Calculated properties

crystal & symmetry & case & functional & result \\
\hline
monoclinic Fe$_2$Ni$_6$Ga & C2/m, no. 12 & - & r²SCAN & per-atom electron population of the occupied Fe(3d) states 6.6; E$_F$-referenced center of mass of the occupied Fe 3d partial DOS -3.51 eV; per-atom electron population of the occupied Ni(3d) states 8.8; E$_F$-referenced center of mass of the occupied Ni 3d partial DOS -2.33 eV; per-atom electron population of the occupied Ga(4s) states 1.3; E$_F$-referenced center of mass of the occupied Ga 4s partial DOS -7.89 eV \\
monoclinic InNb$_3$O$_9$ & P2$_1$, no. 4 & - & r²SCAN & C46 10.0 GPa \\
monoclinic Cu$_2$CdSnSeSTe$_2$ & Cm, no. 8 & - & PBEsol & longitudinal sound velocity v$_l$ (polycrystalline) 3.822 km s⁻¹; shear sound speed (polycrystalline) 1.873 km s⁻¹; Θ$_D$ (elastic) 212.2 K \\
tetragonal Ag$_2$AlBSe$_4$ & I$\bar{4}$, no. 82 & calculated at 300 K & r²SCAN & lattice thermal conductivity along the a axis within a single 100 nm grain 0.72 W/m·K; lattice contribution to the thermal conductivity along b within one grain of size 100 nm 0.72 W/m·K; c-axis lattice thermal conductivity of a single 100 nm grain 0.55 W/m·K \\
G-phase Ta$_6$Co$_{16}$Ge$_7$ & - & - & r²SCAN & per-atom electron population of the occupied Ge(4p) states 3.2; E$_F$-referenced center of mass of the occupied Ge 4p partial DOS -4.81 eV \\
tetragonal Rh$_2$PtZn & I$\bar{4}$m2, no. 119 & - & r²SCAN & average partial charge on rhodium by Bader partitioning -0.05 e; average partial charge on platinum by Bader partitioning -0.51 e; average partial charge on zinc by Bader partitioning 0.61 e \\
tetragonal BeLiVO$_4$ & I$\bar{4}$, no. 82 & - & SevenNet-l3i5 (machine-learned potential) & lowest q = 0 optical phonon frequency ν$_{opt}$ (minus sign if imaginary) 200.8 1/cm \\
orthorhombic Zn$_5$Ga$_2$Al & Pbam, no. 55 & - & r²SCAN & 400–700 nm absorption cross section per volume of a sphere in water in the small-particle limit 4.4 μm²/μm³; 700–1350 nm absorption cross section per volume of a sphere in water in the small-particle limit 0.91 μm²/μm³ \\